{"formula": "TiTaCr4", "sg": "F-43m", "xc": "SevenNet-0 (machine-learned potential)", "unit cell volume [Å³]": 328.7, "number of formula units Z": 4}
{"formula": "AgCuBr₂", "sg": "P3m1, trigonal", "xc": "GFN1-xTB (tight binding)", "unit cell volume (4 atoms) [Å³]": 110.8}
{"formula": "Tl₂InTaS₅", "sg": "P-1, triclinic", "xc": "r2SCAN", "unit cell volume [Å³]": 495.5, "number of formula units Z": 2}
{"formula": "Al₃Ga₃N₄As₂", "sg": "P3m1, trigonal", "xc": "PET-OMat-S (machine-learned potential)", "unit cell volume (12 atoms) [Å³]": 174.2}
{"formula": "MgCdZn₂S₄", "sg": "I-42m, tetragonal", "xc": "r2SCAN+rVV10", "unit cell volume [Å³]": 343.0, "number of atoms in the cell": 16}
{"formula": "IrRuSe4", "sg": "P21/c", "xc": "MACE-MPA-0 (machine-learned potential)", "unit cell volume (12 atoms) [Å³]": 219.8}
{"formula": "MgHgZn2Te3Se", "sg": "Cm", "xc": "HSE06", "unit cell volume (16 atoms) [Å³]": 480.2}
{"formula": "SnCSi", "sg": "P3m1, trigonal", "xc": "LDA", "unit cell volume [Å³]": 98.59, "number of atoms in the cell": 6}